Calculated properties

Ba2ScInO5 (Ima2), neutral O vacancy, O-rich | DFT (r2SCAN) | defect formation energy: 3.2 eV
Cs$_{3}$BiSe$_{3}$ (No. 198), calculated at 300 K | r²SCAN+rVV10 | phonon frequency at 50% of cumulative κ$_{lat}$ (grain size 100 nm): 15 1/cm | phonon frequency at 90% of cumulative κ$_{lat}$ (grain size 100 nm): 59 1/cm
ZrNb$_{4}$ (No. 12), lattice fixed to that of TiNb$_{4}$ | hybrid DFT (HSE06) (remark: without LO-TO splitting) | highest phonon wavenumber at q = 0 (without LO–TO splitting): 186 1/cm
Rb$_{2}$CaPbO$_{4}$ (No. 10) | SevenNet-l3i5 (machine-learned potential) | Debye temperature from elastic constants: 317.6 K
rock-salt CaSe (Fm-3m), interstitial Se | r²SCAN+rVV10 with HSE06 band edges | ZPL of the conduction-band-to-defect transition (initial charge state +1): 2.65 eV | Franck-Condon shift d$_{FC}$ for capture of an electron by a center of charge +1: 0.37 eV | avg. phonon energy (e⁻ capture at q = +1): 28 meV | lower bound on the electron–phonon coupling strength (Huang–Rhys S) for electron capture at defect charge +1: 13.3 | classical activation energy for non-radiative electron capture by a centre of charge +1: 3.54 eV | emission peak energy for radiative electron capture in charge state +1: 2.29 eV
Cl (Cmce) | r²SCAN+rVV10 | rate of change of the band gap with pressure: -40.7 meV/GPa | computed volumetric deformation potential of the energy gap: 0.48 eV | computed slope of the minimum direct gap vs. ln(V/V$_{0}$): 0.48 eV | bulk modulus −V(∂P/∂V): 11.8 GPa [experiment: bulk modulus = 13.1 GPa (solid)]
Li$_{6}$WNiAs$_{4}$ (No. 23) | r²SCAN+rVV10 | atomic volume: 17 Å³/atom
Pm-3m NdB6(111) on I-42m Cu2ZnGeSe4(103) | r²SCAN+rVV10 (remark: this method failed a lab check: work of separation) | work of separation per unit area: 0.90 J m⁻²
Ni2SbTe (Pbcm) | DFT (r2SCAN) | width of the photon-energy range with hyperbolic dispersion: 0.00 eV | avg. Im ε$_{inter}$ for λ from 800 to 2500 nm: 52
RbLaPbF$_{6}$ (No. 143) | hybrid DFT (HSE06) | E$_{form}$: -3.4 eV/atom
BiPdF$_{6}$ (No. 225) | hybrid DFT (HSE06) | highest Pd on-site moment magnitude within atom-centered spheres: 0.73 Bohr magnetons
LiZn$_{2}$GaCl$_{6}$ (No. 15) | r²SCAN+rVV10 | convex hull distance ΔE$_{hull}$: 88 meV per atom | cohesive energy of the solid: 2.98 eV/atom | D$_{calc}$: 2.80 g/cm3
Ca$_{2}$BiGaO$_{6}$ (No. 14), point defect Li$_{\mathrm{Ca}}$, assuming phase equilibrium with the bulk decomposition products | r²SCAN with HSE06 band edges (remark: further charges may be stable) | E$_{form}$ (E$_{F}$ at midgap): 1.97 eV
AuAlTe$_{2}$ (No. 72), electrons in the conduction band | r²SCAN + SOC | peak thermoelectric power factor per relaxation time at 900 K for a thermopower magnitude of 100 μV/K or more: 10 ×10¹⁰ W/(m K² s)
K$_{2}$YBiS$_{4}$ (No. 10), +2.25% strain along the [100] axis, no transverse cell relaxation | DFT (r2SCAN) | E$_{strain}$: 3.802 meV per atom | σ (uniaxial, tension positive): 2.002 GPa
CsI$_{2}$F (No. 123) | G0W0@r²SCAN (with r²SCAN's spin-orbit coupling added) | computed direct QP gap (G₀W₀+SOC): 3.09 eV | computed G0W0+SOC direct–fundamental gap difference: 0.00 eV